{"compound": "Tm3ErTb2", "space_group": "C2/c, No. 15", "system": "neutral Er vacancy (V_Er), Er-rich limit", "method": "r²SCAN", "change in total magnetic moment excluding 4f moments [μB]": 0.5}